DFT results

## AgCuS (space group Pnma), interstitial H
DD-RSH-CAM results
E(+1/-1) - E_VBM: 0.84 eV
E_CBM - E(+1/-1): 0.51 eV

## monoclinic OsSbSe (space group #14), I at the Se position
HSE06 hybrid DFT results
E(+1/0) - E_VBM: 1.18 eV
E_CBM - E(+1/0): 0.61 eV
E(0/-1) - E_VBM: 1.22 eV
E_CBM - E(0/-1): 0.57 eV

## monoclinic Ca2ZnSn2 (space group #12)
r2SCAN meta-GGA results
enthalpy of formation: -0.62 eV atom⁻¹

## rhombohedral MgSi10C10 (11-20) surface (space group #160)
r2SCAN meta-GGA results
surface IP: 5.34 eV